* Ti2Co2IrPtAl2 [P-4m2]: DFT (r2SCAN) (remark: metallic, and in good metals electrons carry most of the heat) bulk over shear modulus 2.01, longitudinal sound speed 5.78 km/s, transverse sound speed 3.16 km/s, mean sound speed 3.52 km/s, Debye temperature 438 K, minimum lattice thermal conductivity 1.2 W/(m K)
* Pt2SnGe [Pmmn]: DFT (r2SCAN) (remark: metallic, and in good metals electrons carry most of the heat) bulk over shear modulus 3.21, longitudinal sound speed 4.10 km/s, transverse sound speed 1.92 km/s, mean sound speed 2.17 km/s, Debye temperature 243 K, minimum lattice thermal conductivity 0.63 W/(m K)
* CaLa5S8 [I-4]: DFT (r2SCAN) (remark: metallic, and in good metals electrons carry most of the heat) bulk over shear modulus 2.13, longitudinal sound speed 4.86 km/s, transverse sound speed 2.61 km/s, mean sound speed 2.91 km/s, Debye temperature 302 K, minimum lattice thermal conductivity 0.68 W/(m K)
* ErCuPb [P63mc]: DFT (r2SCAN) (remark: metallic, and in good metals electrons carry most of the heat) bulk over shear modulus 1.52, longitudinal sound speed 3.67 km/s, transverse sound speed 2.17 km/s, mean sound speed 2.41 km/s, Debye temperature 256 K, minimum lattice thermal conductivity 0.57 W/(m K)